In₆AgZnAu₄Y₄Cd₂ in Imm2 was studied in SevenNet-l3i5 (machine-learned potential), where its formation energy from the elements equals -0.48 eV atom⁻¹.
Within r2SCAN, Zn₉Ni₃Sr in C2/m is found to have an energy width ΔE of the hyperbolic window of 0.00 eV and an average interband ε₂ between 800 and 2500 nm of 45.
CeCm(PO4)2 in I-4m2 was studied in r2SCAN+U shifted to the HSE06 gap, where its long-wavelength refractive index equals 1.72, its ε_inf equals 2.97, its real part of the complex refractive index at 589 nm equals 1.74, its static electronic birefringence equals 0.066, its birefringence at 589 nm equals 0.068 and its Abbe coefficient equals 78.
Within r2SCAN, BaC₈ in Fddd is found to have a real dielectric function ε1(633 nm) of -5.6 and an imaginary part of the dielectric constant at a wavelength of 633 nm of 2.9.
Co₂MgLa₂ in Cmmm was studied in r2SCAN, where its elastic stiffness constant C11 equals 75.7 GPa, its elastic stiffness constant C12 equals 30.5 GPa, its elastic stiffness constant C13 equals 39.3 GPa, its elastic stiffness constant C22 equals 47.9 GPa, its elastic stiffness constant C23 equals 34.3 GPa and its elastic stiffness constant C33 equals 77.1 GPa.
Within r2SCAN, a neutral Si vacancy defect in fresnoite (TiBa₂Si₂O₈) (Si-rich) is found to have a change in net magnetisation of 0.0 Bohr magnetons.
Within r2SCAN+rVV10, Si₂₈.₂Y₈.₃Al₅O₂₃.₄N₃₅.₂ glass (remark: a learned potential made the glass) is found to have a harmonic lattice specific heat CV at 100 K of 0.190 J/(g K), a harmonic lattice specific heat CV at 150 K of 0.318 J/(g K), a harmonic lattice specific heat CV at 200 K of 0.430 J/(g K), a harmonic lattice specific heat CV at 250 K of 0.525 J/(g K), a harmonic lattice specific heat CV at 300 K of 0.604 J/(g K) and a harmonic lattice specific heat CV at 400 K of 0.719 J/(g K).
Co₂MnAs in Fm-3m was studied in r2SCAN, where its nearest-neighbour Co–As distance equals 2.48 Å and its nearest-neighbour Mn–Co distance equals 2.48 Å.